Computed values

| formula | symmetry | case | method | remark | result | experiment |
|---|---|---|---|---|---|---|
| NaZnAlF6 | P-31c | - | r2SCAN meta-GGA | - | splitting of the top two valence bands 0.00 eV | - |
| Sc2CuSi2 | P4/mbm | - | r2SCAN meta-GGA | - | compression modulus 109 GPa | - |
| BaCu2Si2 | I4/mmm | - | r2SCAN meta-GGA | - | magnitude of the Cu quadrupole coupling constant 1.08 MHz; max. NQR freq. (Cu) 0.539 MHz; EFG tensor eigenvalue V_zz for Si 2.56 ×10²¹ V/m²; Si quadrupolar asymmetry parameter η_Q 0.00 | - |
| hexagonal Ag2Au | P-62m, #189 | lithium on the gold site (site 1 of 2), 1 out of 9 | DFT (PBEsol) | - | density of states N(E) averaged over approximately E_F ± 0.4 eV 0.276 states/eV per atom | - |
| KNiPu2S4 | Cmcm | - | r2SCAN meta-GGA | - | m(Ni) -0.85 μB; m(Pu) 4.67 μB | - |
| orthorhombic NiBa4SbO8 | Cmmm, #65 | - | r2SCAN+U | - | magnetization M 0.00 μ_B/atom | - |
| YTe | P63/mmc | - | r2SCAN+rVV10 | - | shear modulus G 34 GPa; Young's modulus E 86 GPa | - |
| orthorhombic Ni2YCa | Amm2, #38 | - | r2SCAN meta-GGA | - | position of the reflectivity dip 550 nm; R at the reflectance dip 51 % | - |
| monoclinic CuLiP2 | C2/m, #12 | - | r2SCAN meta-GGA | - | formation energy per atom -0.24 eV/atom | - |
| tetragonal AlGa3P4 | I-42m, #121 | 600 K | r2SCAN meta-GGA | - | κ_ph ∥ a 24 W/(m K); lattice thermal conductivity along the b axis 24 W/(m K); lattice thermal conductivity along the c axis 24 W/(m K) | - |
| rhombohedral AlZnAsSe | R3m, #160 | lithium on the zinc site | r2SCAN with HSE06 band edges | further charges may be stable | number of unpaired electrons per defect of charge 0 1; number of unpaired electrons per defect of charge -1 0.00 | - |
| TiNi2Ir | P4/mmm | - | r2SCAN meta-GGA | - | shortest Ni–Ni distance 2.57 angstrom; minimum Ti–Ir interatomic distance 2.57 angstrom | - |
| monoclinic Bi2AuRb3 | C2/c, #15 | - | r2SCAN+rVV10 | - | energy above the hull (EAH) 38 meV per atom; E_coh per atom 2.35 eV/atom; ρ 6.16 g/cm³; SOC-corrected formation energy -0.432 eV/atom | - |
| cubic sodium chlorate | P2_13, #198 | - | revTPSS | - | formation energy per atom -0.60 eV/atom | formation enthalpy = -365.8 kJ/mol (cubic) |
| Co3FeS4 | P-43m | - | r2SCAN meta-GGA | - | number of electrons in occupied 3d states per Co atom 7.6; barycentre of the filled part of the Co 3d band referenced to the Fermi energy -2.72 eV; number of electrons in occupied 3d states per Fe atom 6.5; barycentre of the filled part of the Fe 3d band referenced to the Fermi energy -3.91 eV; number of electrons in occupied 3p states per S atom 4.7; barycentre of the filled part of the S 3p band referenced to the Fermi energy -4.62 eV | - |
| monoclinic Au2MgI4 | P2/m, #10 | ion: Mn2+ | r2SCAN+U, scaled to measurement | - | photoluminescence (PL) emission energy of divalent manganese from r2SCAN with a Hubbard U correction 1.72 eV | - |